Simulation summary

When KAlTi7O16 (#6) is calculated with B3LYP, the net moment is 0.00 μB/formula unit.